triclinic C$_{11}$H$_{16}$N$_2$O$_3$ (No. 2) by HSE06 => calculated bandgap energy 4.8 eV